Calculated properties

1. monoclinic NbO3 (P21/m): r2SCAN+D3(BJ) volume of the conventional unit cell 81.20 Å³, number of formula units Z 2